Computed values

r2SCAN+rVV10, without spin-orbit coupling, at 300 K predicts that CdAlSbS (Cc) has a m*_DOS,e of 0.14 m_e and a hole DOS mass of 0.99 m_e.

r2SCAN, without spin-orbit coupling, at 300 K gives Zn4SeS3 (R3m) a m*_DOS,e of 0.18 m_e and a hole DOS mass of 2.08 m_e.